Calculated properties

[hybrid DFT (HSE06)] half-Heusler PtSnTi: theoretical energy band gap = 1.3 eV
[r2SCAN+U+rVV10] orthorhombic CuO4Se (space group Pnma): net spin moment = 0.0 μ_B/atom